Measured properties

compound & method & cell volume [Å³] \\
\hline
SiF4 (cubic, I-43m, 10 atoms per cell) & experiment & 159.3 \\
PuH3 (PuH3 type, hexagonal, P63/mmc, Z = 2) & experiment & 83.65 \\